First-principles data

formula & symmetry & theory & remark & calculated onset above band gap [eV] & onset of direct absorption at 10 per μm [eV] & direct absorption at 589 nm [per μm] & efficiency of an ideal solar cell 0.5 μm thick by direct absorption [%] \\
\hline
Ag$_6$S$_8$TaV & P$\bar{4}$m2 & r²SCAN+rVV10 shifted to the HSE06 gap & - & 0.25 & 2.64 & 0.68 & 17.3 \\
AgPdP2O7 & C2 & r²SCAN shifted to the HSE06 gap & - & 0.04 & 0.91 & 19 & 27.6 \\
Ag$_2$SbSe$_4$Y & P2/m & r²SCAN shifted to the HSE06 gap & - & 1.09 & 1.85 & 35 & 4.2 \\
AlCdGaSe$_4$ & I$\bar{4}$ & r²SCAN+rVV10 shifted to the HSE06 gap & - & 0.04 & 3.58 & 0.00 & 8.3 \\
Er$_2$S$_5$Zr & Pnma & r²SCAN shifted to the HSE06 gap & 4f levels left out & 0.45 & 3.03 & 0.049 & 10.5 \\
WKRb2S4 & #82 & r²SCAN+rVV10 shifted to the HSE06 gap & - & 0.91 & 1.85 & 5.2 & 12.4 \\
C$_{13}$H$_{13}$ClN$_2$O & P$\bar{1}$ & r²SCAN+rVV10 shifted to the HSE06 gap & - & 0.09 & 2.56 & 0.00 & 11.1 \\
LiNaNb$_2$O$_4$ & P$\bar{3}$m1 & r²SCAN shifted to the HSE06 gap & - & 0.04 & 2.65 & 0.00 & 13.9 \\
AgMn(SO4)2 & C2/m & r²SCAN+U shifted to the HSE06 gap & - & 0.05 & 1.94 & 27 & 25.1 \\
Cl$_5$CsCuRb$_2$ & Ibam & r²SCAN+rVV10 shifted to the HSE06 gap & - & 0.06 & 3.68 & 0.00 & 13.0 \\
Rb3PaSe8 & I-42m & r²SCAN+rVV10 shifted to the HSE06 gap & - & 0.07 & 2.42 & 0.00 & 16.5 \\
K$_2$O$_4$OsRb & I$\bar{4}$m2 & r²SCAN shifted to the HSE06 gap & - & 1.03 & 4.59 & 0.080 & 2.5 \\